DFT results

At the hybrid DFT (HSE06) level, Ca2NiGa3Al4 in P-4m2 shows a computed VBM–CBM gap of 0.00 eV.
At the r2SCAN+rVV10 level, LaAg2Bi2 in P4/nmm shows a computed VBM–CBM gap of 0.00 eV.
According to DFT (LDA), a sheet of GeSbTe3 in R3m (2 layers) has a computed VBM–CBM gap of 0.00 eV.
At the DFT (r2SCAN) level, S in #15 ([010]–[001] shear strain: +3%) shows a computed VBM–CBM gap of 2.11 eV. When unstrained S (Fddd) is measured, the band gap is 2.65 eV (direct).
According to hybrid DFT (HSE06), Ga3BP4 in I-42m (at 6 GPa) has a computed VBM–CBM gap of 1.81 eV.
At the hybrid DFT (HSE06) level, PtRhB2 in I-4m2 shows a computed VBM–CBM gap of 0.00 eV.
According to hybrid DFT (HSE06), CaRuCuSi2 in F222 (F222 order) has a computed VBM–CBM gap of 0.00 eV.
At the DFT (r2SCAN) level, Fe3 Ni4 V1 in #139 shows a computed VBM–CBM gap of 0.00 eV.
At the hybrid DFT (HSE06) level, Al1 As1 In1 P1 in #160 (under biaxial strain of +0.5% in the (0001) plane) shows a computed VBM–CBM gap of 2.03 eV.
According to DD-r2SCANH with spin-orbit coupling, Al4 As1 Sb3 in #215 has a computed VBM–CBM gap of 1.40 eV.
At the hybrid DFT (HSE06) level, Mg1 Mn3 Se2 Te2 in #156 shows a computed VBM–CBM gap of 1.64 eV.
According to hybrid DFT (HSE06), the (100) surface of Rb2MgClBr3 in Immm (7.5 Å film) has a computed VBM–CBM gap of 4.39 eV.
At the DFT (r2SCAN) level, Ga4 Sc5 Zn1 in #123 shows a computed VBM–CBM gap of 0.00 eV.
According to hybrid DFT (HSE06), Ba2 Ga1 Ge1 P1 in #11 has a computed VBM–CBM gap of 0.38 eV.
At the HISS level, Hf1 N3 Ti1 Zr1 in #187 shows a computed VBM–CBM gap of 0.00 eV.
According to DFT (r2SCAN), Dy2Co12P7 in P-6 (remark: 4f levels left out) has a computed VBM–CBM gap of 0.00 eV.